Calculated properties

Q: What does G0W0 and the Bethe-Salpeter equation, for the lowest exciton, which may be dark or indirect give for antifluorite disodium selenide (on the r2SCAN+rVV10 structure)?
A: The computed optical gap is 3.89 eV.